DFT results

We ran PBEsol on NiAs-type IrSb and found that its volume of the conventional unit cell is 77.20 Å³ and its number of formula units Z is 2.